trigonal Al2MgO6Sn in P-3m1, #164 / PBE+D3(BJ) / cell volume V: 112.7 Å³ / number of formula units Z: 1
rhombohedral Cu2Pb5Se6 in R-3m, #166 / HSE06 / volume of the conventional unit cell (hexagonal axes, 78 atoms): 2051 Å³